Calculations on CoRuO4 [P21/c] with r2SCAN+U yield a total magnetic moment per atom of 0.00 μB/atom. Calculations on GeSi2O2 [P2221] with r2SCAN meta-GGA yield a volume of 16.6 Å³/atom. Calculations on TaFeNiPt [Pmmm] with r2SCAN meta-GGA yield an average Ta Bader charge of 1.38 e, an average Fe Bader charge of 0.16 e, an average Ni Bader charge of -0.27 e and an average Pt Bader charge of -1.27 e. With PET-OMat-S (machine-learned potential), we obtain for ordered ZnS0.5Te0.5 [P3m1] ((11-20) in-plane biaxial strain of +1.2%) a lowest zone-center optical phonon frequency (negative if imaginary) of 27.85 cm-1. With r2SCAN meta-GGA, we obtain for Ga2Se3 [P2_1/m] a high-frequency dielectric constant ε_∞ (r2SCAN) of 5.58. When Ga2Se3 (phase not stated) is measured, the electronic permittivity is 8.9. Calculations on La2ZnN2 [I4/mmm] with r2SCAN meta-GGA yield a principal EFG component V_zz at the La site of 10.1 ×10²¹ V/m², an EFG asymmetry (La) of 0.00, an absolute value of eQV_zz/h at the lanthanum nucleus of 50.1 MHz, a position of the highest-frequency peak in the lanthanum NQR spectrum of 10.7 MHz, a principal EFG component V_zz at the Zn site of -8.98 ×10²¹ V/m² and an EFG asymmetry (Zn) of 0.00. With r2SCAN+U, we obtain for the (10-10) BaCoO2 surface [P3_121] (a half-occupied layer of CoO termination above CoO, from the bulk band edges) a surface electron affinity (EA) of 2.26 eV. With r2SCAN+rVV10, we obtain for NaZn2InCl6 [C2/c] an average Na Bader charge of 0.89 e, an average Zn Bader charge of 1.19 e, an average In Bader charge of 0.81 e and an average Cl Bader charge of -0.68 e. With r2SCAN with HSE06 band edges, we obtain for an Ag_Sr center in SrAgSF [P4/nmm] (in the growth environment that most promotes this defect) (remark: The perfect crystal gains by a distortion that a defect or a carrier set off in another calculation, so it is probably unstable at 0 K, and these numbers are for the undistorted form) a ΔH_f (E_F = E_VBM + E_g/2) of 1.36 eV. With r2SCAN + spin-orbit coupling, we obtain for Cu2HgSnSe2S2 [C2] (remark: The undoped crystal's own electrons and holes change the coefficient by 10 μV/K or more up to 10¹⁹ per cm³ at 300 K, up to 10²⁰ at 600 K and up to 10²⁰ at 900 K, and the second set's often at heavier doping and lower temperature too. Those values, of which some even have their sign reversed, hang on the gap, and on giving electrons and holes the same relaxation time. r2SCAN can close a real gap. HSE06 gives these bands a gap of 0.49 eV) an electrical conductivity per relaxation time σ/τ of the undoped material at 300 K of 0.80 ×10¹⁸ per Ω m s, an electrical conductivity per relaxation time σ/τ of the undoped material at 600 K of 2.2 ×10¹⁸ per Ω m s and an electrical conductivity per relaxation time σ/τ of the undoped material at 900 K of 4.2 ×10¹⁸ per Ω m s. Calculations on ZrNbVN3 [Imm2] ((001) in-plane biaxial strain of -2.4%) with AM05 yield a DOS within ~0.2 eV of E_F of 0.496 states/eV per atom and a maximum local spin moment of 0.000 Bohr magnetons. Calculations on SrZnGe [P6_3/mmc] with r2SCAN meta-GGA yield a wavelength of the dip in reflectivity of 440 nm and a R_min at the reflectivity dip of 32 %.